{"formula": "YZnSi", "sg": "I41md", "case": "on the lattice of LaZnSi", "xc": "DFT-PBEsol", "calculated band gap [eV]": 0.00}
{"formula": "K4MnMo3O12 (potassium manganese molybdenum oxide)", "sg": "P-1", "xc": "DFT-HSE06", "calculated band gap [eV]": 3.92}